- MgZn$_3$Se$_4$ [I$\bar{4}$2m, #121]: HSEsol net magnetization 0.00 μ_B/atom
- Ac4IrCSeI [C2/m]: DFT (r2SCAN) density ρ 8.32 g/cc, energy relative to competing phases 57 meV atom⁻¹, energy of cohesion 5.24 eV per atom, total DOS at the Fermi energy 0.38 per eV per atom
- Zr$_4$Ga$_5$Al [P4/m, #83]: DFT (r2SCAN) elastic stiffness constant C$_{11}$ 179 GPa, elastic stiffness constant C$_{12}$ 56.8 GPa, elastic stiffness constant C$_{13}$ 71.3 GPa, elastic stiffness constant C$_{33}$ 177 GPa, elastic stiffness constant C$_{44}$ 93.6 GPa, elastic stiffness constant C$_{66}$ 59.8 GPa
- I4/mmm MoSi2(101) on C2/m HgCdO2(11-1): r2SCAN+rVV10 shortest nearest-neighbor distance across the interface 1.63 Å, interface dipole potential 0.82 eV
- double perovskite La$_2$MgSnO$_6$: DFT (r2SCAN) average vibrational frequency of the lanthanum atoms 131 cm-1, average vibrational frequency of the magnesium atoms 331 cm-1, average vibrational frequency of the tin atoms 222 cm-1, average vibrational frequency of the oxygen atoms 395 cm-1
- Sr$_2$Au$_4$ZnGe$_3$ [P$\bar{4}$m2, #115]: DFT (r2SCAN) density of states at the Fermi energy including spin-orbit interaction 0.42 per eV per atom
- KSeO2F [P21/m]: DFT (r2SCAN) (remark: doubtful) effective mass of electrons 1.06 m0
- krausite (KFe(SO$_4$)$_2$·H$_2$O): r2SCAN+U bulk/shear modulus ratio 1.68, longitudinal speed of sound 4.62 km s⁻¹, transverse acoustic velocity 2.66 km s⁻¹, average acoustic velocity 2.95 km s⁻¹, θ$_D$ 384 K, minimum lattice thermal conductivity κ$_{min}$ 1.1 W/mK